Calculated properties

ScPd₂Si₃ (C2/m) was studied in r²SCAN, where its cell volume (24 atoms) equals 391.9 Å³.
In₇As₂Sb₅ (R3m) was studied in PBEsol, where its cell volume (hexagonal axes) equals 1376 Å³, its number of formula units Z equals 3 and its volume per atom equals 32.77 Å³.
Ba₃Sr₂ (R3̄m) was studied in r²SCAN, where its cell volume (hexagonal axes) equals 965.4 Å³, its number of formula units Z equals 3 and its volume per atom equals 64.36 Å³.
Within r²SCAN+U, LiRuWO₆ (P4̄2₁m) is found to have a cell volume of 194.4 Å³ and a number of atoms in the cell of 18.